compound & symmetry & system & theory & remark & result & expt. \\
\hline
AgIn2Sr & R3m, No. 160 & - & DFT-r2SCAN & - & CIE L* 76; color coordinate a* 3; yellowness (b*) 1; C*ab 3 & - \\
InMgTm & P-62m, No. 189 & - & DFT-r2SCAN & - & mean Bader charge on thulium atoms 1.40 e; mean Bader charge on magnesium atoms 1.39 e; mean Bader charge on indium atoms -2.79 e & - \\
CrSi4Ta & C2/m, No. 12 & - & DFT-r2SCAN & - & 5d-projected electron count per Ta site in the occupied bands 4.5; band center ε_5d − EF of occupied Ta states -2.85 eV; 3d-projected electron count per Cr site in the occupied bands 5.5; band center ε_3d − EF of occupied Cr states -2.03 eV; 3p-projected electron count per Si site in the occupied bands 2.7; band center ε_3p − EF of occupied Si states -4.54 eV & - \\
4H-SiC & P63mc & B on C's site next to a vacancy of Si & DFT-HSE06 & B_C–v_Si can rearrange into a lower defect; v_Si can rearrange into a lower defect & binding energy of the complex (B_C^• + V_Si^× + 2 h⁺ → (B_C–V_Si)^•••, positive means attraction) 2.57 eV; binding energy of the complex (B_C′ + V_Si′′ → (B_C–V_Si)′′′, positive means attraction) 0.15 eV & - \\
C2OsU2 & I4/mmm, No. 139 & - & DFT-r2SCAN & - & largest sphere-integrated spin magnetic moment 0.90 μB & - \\
Pt2Al3 & I4/mmm & - & DFT-r2SCAN & - & lowest q = 0 optical phonon frequency ν_opt (minus sign if imaginary) 81.32 cm⁻¹ & - \\
AgAu2PSe4 & I222, No. 23 & at 1.5 GPa & HISS & - & lowest q = 0 optical phonon frequency ν_opt (minus sign if imaginary) -35.23 cm⁻¹ & - \\
BCo3FeY & P6/mmm, No. 191 & - & DFT-r2SCAN & - & E_ZPE 44.7 meV per atom; isochoric specific heat capacity (298 K) 0.395 J g⁻¹ K⁻¹ & - \\
Cu2InAlSeS3 & P1 & - & the Bethe-Salpeter equation for an X-ray absorption spectrum (on r²SCAN's bands) & at one of S's 3 sites & BSE absorption cross-section at the first S K-edge peak 0.15 Mb & - \\
AuBi2Sb2Sr4 & C2/m, No. 12 & - & r²SCAN+rVV10 & - & plasma frequency ωp 1.86 eV; √⟨v_F²⟩ 7.27 ×10⁵ m/s; ρλ 107 ×10⁻¹⁶ Ω m²; min. plasma freq. 0.32 eV; max. plasma freq. 3.11 eV; resistivity–mean free path product along the best axis 39.2 ×10⁻¹⁶ Ω m² & - \\
HfSiS(001) (P4/nmm)/CaIn2P2(0001) (P6_3/mmc) interface & - & - & r²SCAN+rVV10 with HSE06 band edges & this method failed a lab check: a barrier's change between two metals on one substrate & n-SBH 1.10 eV; p-SBH 0.04 eV & - \\
Co4PdSe8 & F-43m, No. 216 & - & DFT-r2SCAN & - & E_f -0.31 eV per atom & - \\
MnS4ScZn & Imma, No. 74 & temperature: 300 K & DFT-r2SCAN & - & phonon frequency at 50% of cumulative κ_lat (grain size 100 nm) 66 cm⁻¹; phonon frequency at 90% of cumulative κ_lat (grain size 100 nm) 168 cm⁻¹ & - \\
O6PdPt2Sr & Cmmm, No. 65 & temperature: 600 K & DFT-r2SCAN & - & κL along a in a single 100 nm grain 9.0 W/mK; grain-interior phonon thermal conductivity parallel to b at 100 nm grain size 7.2 W/mK; κL ∥ c (within one 100 nm grain) 14 W/mK & - \\
Cr4V5W & P4/mmm, No. 123 & - & DFT-r2SCAN & - & single-crystal elastic constant C11 292 GPa; single-crystal elastic constant C12 63.4 GPa; single-crystal elastic constant C13 84.9 GPa; single-crystal elastic constant C33 288 GPa; single-crystal elastic constant C44 43.9 GPa; single-crystal elastic constant C66 51.2 GPa & - \\
Au2LaRh & C2/c, No. 15 & - & DFT-r2SCAN & - & plasma frequency ωp 3.11 eV; √⟨v_F²⟩ 4.57 ×10⁵ m/s; ρλ 25.4 ×10⁻¹⁶ Ω m²; min. plasma freq. 2.70 eV; max. plasma freq. 3.41 eV; resistivity–mean free path product along the best axis 21.5 ×10⁻¹⁶ Ω m² & - \\
Sc2Te3(001) (Fddd)/PbZrO3(100) (Pbam) stack & - & - & r²SCAN+rVV10 & - & interfacial work of separation 0.535 J m⁻²; minimum atom–atom distance between film and substrate 1.95 Å; interfacial dipole 0.528 eV & - \\
Co3Mo2Al & P4/mmm & - & DFT-PBEsol & - & K0 252 GPa & - \\
Mg2Pd2Pt4P & I4/mmm & - & DFT-r2SCAN & - & electric field gradient Vzz at Mg -0.26 ×10²¹ V/m²; Mg quadrupolar asymmetry parameter ηQ 0.00; Mg quadrupolar coupling magnitude 1.24 MHz; frequency of the uppermost Mg NQR line 0.373 MHz; electric field gradient Vzz at P 1.89 ×10²¹ V/m²; P quadrupolar asymmetry parameter ηQ 0.00 & - \\
BaO3Sn2 & C2/c, No. 15 & - & r²SCAN shifted to the HSE06 gap & - & long-wavelength limit of the optical refractive index n∞ 2.30; optical dielectric constant 5.31; real part of the complex refractive index at 589 nm 2.66; optical birefringence (λ → ∞) 0.147; Δn(589 nm) 0.271; direct optical absorption onset E_onset at 1 μm⁻¹ 2.20 eV & - \\
Co3Ir3Mo2 & Amm2, No. 38 & - & DFT-r2SCAN & - & ⟨V_Bader⟩(Mo) 12.4 Å3; ⟨V_Bader⟩(Co) 10.9 Å3; ⟨V_Bader⟩(Ir) 16.0 Å3 & - \\
niobium(III) oxide (Nb2O3) & C2/c, No. 15 & conduction electrons & HSE06 with spin–orbit coupling & - & thermopower S with 1e+18 carriers/cm³ at 600 K -2 μV/K; thermopower S with 1e+19 carriers/cm³ at 600 K -2 μV/K; thermopower S with 1e+20 carriers/cm³ at 600 K -2 μV/K; thermopower S with 1e+21 carriers/cm³ at 600 K -9 μV/K & - \\
Li2PdNpO6 & R3 & - & DFT-r2SCAN & - & cell volume per atom 10.9 A^3/atom & - \\
silver hexafluorotantalate (AgTaF6) & P4_2/mcm, No. 132 & - & DFT-HSE06 & - & calculated E_gap 5.53 eV & - \\
barium aluminate (BaAl2O4) & Ama2, No. 40 & - & DFT-r2SCAN & - & E_hull 0.0 meV per atom; cohesive energy 6.27 eV per atom; volumetric mass density 4.08 g/cm^3 & BaAl2O4 (P63): density = 3.99 g/cm³ \\
As4PdRh3Sr2 & P-4m2, No. 115 & - & DFT-r2SCAN & - & CIE L* 74; color coordinate a* -2; yellowness (b*) 10; C*ab 11 & - \\
In6LaY & P4/mmm, No. 123 & - & DFT-r2SCAN & - & mean E_vac for a set of vacancies 0.86 eV & - \\
selenium dioxide (SeO2) & Pmc2_1, No. 26 & +1.5% (100) biaxial strain, out-of-plane dimension fixed & HSE06+D3 & doubtful: two programs disagree under rev-vdW-DF2 & minimum first-shell distance around O 1.616 Å & - \\
C15H12Br2O & Cc & - & r²SCAN+rVV10 & - & mean Bader charge on carbon atoms 0.04 e; mean Bader charge on hydrogen atoms 0.08 e; mean Bader charge on oxygen atoms -1.20 e; mean Bader charge on bromine atoms -0.15 e & - \\
In2Sn7 & P-31m, No. 162 & (10-11) facet, 8.5-Å-thick slab & DFT-r2SCAN & - & E_vac − EF 4.00 eV & - \\
Co3Hf2Mg & P4/mmm, No. 123 & - & DFT-r2SCAN & - & single-crystal elastic constant C11 206 GPa; single-crystal elastic constant C12 66.4 GPa; single-crystal elastic constant C13 67.1 GPa; single-crystal elastic constant C33 199 GPa; single-crystal elastic constant C44 66.1 GPa; single-crystal elastic constant C66 88.1 GPa & - \\
AuHf2Pt3 & P4mm, No. 99 & - & DFT-r2SCAN & - & CIE L* 67; color coordinate a* -1; yellowness (b*) -8; C*ab 8 & - \\